MgTe2 (Pnnm) by r²SCAN+rVV10 shifted to the HSE06 gap → refractive index at long wavelengths 2.91, electronic permittivity 8.47, refractive index at 589 nm 3.49, birefringence at long wavelengths 0.606, birefringence at 589 nm 1.304, onset of direct absorption at 1 per μm 1.82 eV
Cu8 Y1 Zn3 (No. 156) by DFT (r2SCAN) → permittivity at 633 nm (ε1) -13, permittivity at 633 nm (ε2) 15
ordered inverse spinel MgIn2O4 (No. 91), for T = 300 K by DFT (r2SCAN) → median free path (heat carriers) 240 nm, median speed (heat carriers) 3.3 km/s, median lifetime (heat carriers) 50 ps
Ba3 Sn5 (No. 63), ε_biax = +3% in the (001) plane by DFT (PBEsol) → energy relative to the unstrained cell 12.21 meV/atom, mean in-plane stress, positive in tension 1.905 GPa
As1 Ca2 Na1 O1 (No. 123) by DFT (r2SCAN) → nearest neighbours (Na–O) 2.22 Å, nearest neighbours (Ca–O) 2.33 Å, nearest neighbours (Ca–As) 3.22 Å
Ho1 Rb2 S4 Y1 (No. 10) by r²SCAN+rVV10 (remark: 4f levels left out) → energy above hull 0.0 meV/atom, density 4.29 g/cm³
C6H20CuMnO16 (No. 2) by r²SCAN+U+rVV10 → quadrupole coupling size (Mn) 17.9 MHz, highest NQR line (Mn) 4.96 MHz
Ba1 Hg1 O7 Pa2 (No. 119) by DFT (r2SCAN) → energy above hull 112 meV/atom, cohesive energy 6.26 eV/atom, density 7.88 g/cm³, formation energy with spin-orbit coupling -3.082 eV/atom